* K<sub>2</sub>PtI<sub>2</sub>Br<sub>4</sub> (I4/mmm, no. 139): r2SCAN+rVV10 electron mass (in the ab plane) 0.47 m_e, electron mass (along c) 0.32 m_e
* TiSnO<sub>4</sub> (Cm, no. 8): r2SCAN meta-GGA electron mass (at 27° from the normal to the bc plane) 1.1 m_e, electron mass (at 27° from c) 1.7 m_e, electron mass (along b) 2.0 m_e
* Fr<sub>2</sub>CoF<sub>5</sub> (Pmmm, no. 47): r2SCAN+U electron mass (along a) 35 m_e
* C16H15ClN2OS (P-1): r2SCAN+rVV10 electron mass (at 9° from the normal to the ac plane) 3.0 m_e, electron mass (at 7° from a) 15 m_e
* NpO<sub>2</sub>(IO<sub>3</sub>)<sub>2</sub> (P2<sub>1</sub>/c, no. 14): r2SCAN+rVV10 electron mass (at 3° from a) 10 m_e, electron mass (along b) 18 m_e
* C<sub>6</sub>H<sub>8</sub>Be<sub>2</sub>F<sub>6</sub>N<sub>4</sub> (C2/c, no. 15): r2SCAN+rVV10 electron mass (along b) 2.6 m_e, electron mass (along a) 6.6 m_e, electron mass (normal to the ab plane) 30 m_e
* MgSb<sub>2</sub>S<sub>4</sub> (C2/m, no. 12): r2SCAN+rVV10 electron mass (along b) 0.20 m_e, electron mass (at 20° from c) 0.48 m_e, electron mass (at 20° from the normal to the bc plane) 0.93 m_e
* RbCu<sub>2</sub>VS<sub>4</sub> (Ama2, no. 40): r2SCAN meta-GGA electron mass (along c) 2.7 m_e, electron mass (along b) 5.7 m_e, electron mass (along a) 14 m_e
* Bi2AuF12 (P-1): r2SCAN+rVV10 electron mass (at 19° from [11−1]) 0.82 m_e, electron mass (at 15° from [1−1−1]) 1.0 m_e, electron mass (at 26° from the normal to the bc plane) 1.2 m_e
* NdYBr<sub>3</sub> (C2/m, no. 12): r2SCAN+rVV10 electron mass (along b) 0.97 m_e, electron mass (along c) 1.7 m_e, electron mass (normal to the bc plane) 20 m_e
* BaLaON (Pca2<sub>1</sub>, no. 29): r2SCAN meta-GGA electron mass (along a) 0.44 m_e, electron mass (along c) 0.50 m_e, electron mass (along b) 0.50 m_e
* Li<sub>4</sub>ZnTeO<sub>6</sub> (C2, no. 5): r2SCAN meta-GGA electron mass (at 8° from [101]) 0.53 m_e, electron mass (along b) 0.58 m_e, electron mass (at 8° from [10−1]) 0.67 m_e
* CsCuO (Cmcm, no. 63): r2SCAN+rVV10 electron mass (along c) 0.35 m_e, electron mass (along b) 0.62 m_e, electron mass (along a) 3.9 m_e
* C<sub>16</sub>H<sub>12</sub>Cl<sub>3</sub>NO<sub>3</sub> (P-1, no. 2): r2SCAN+rVV10 electron mass (at 13° from [110]) 40 m_e
* C<sub>3</sub>H<sub>9</sub>SBr (P2<sub>1</sub>/m, no. 11): r2SCAN+rVV10 electron mass (at 2° from [101]) 0.64 m_e, electron mass (along b) 0.91 m_e, electron mass (at 10° from [10−1]) 6.4 m_e
* gypsum (CaSO<sub>4</sub>·2H<sub>2</sub>O): r2SCAN+rVV10 electron mass (at 13° from the normal to the bc plane) 0.53 m_e, electron mass (along b) 0.56 m_e, electron mass (at 13° from c) 0.58 m_e